When Zr2ON2 (space group P1) is calculated with r²SCAN, the distance to the next valence band is 0.06 eV.
When MoP2 (space group Cmc21) is calculated with r²SCAN, the electrons per atom (filled shells, Mo 4d) is 5.5, the band centre from the Fermi level (filled shells, Mo 4d) is -3.12 eV, the electrons per atom (filled shells, P 3p) is 3.4 and the band centre from the Fermi level (filled shells, P 3p) is -4.48 eV.